First-principles data

We ran DFT-HSE06 on ordered NaMg$_{0.5}$Zn$_{0.5}$As in P$\bar{4}$m2 and found that its lowest zone-center optical phonon frequency (negative if imaginary) is 78.97 cm-1.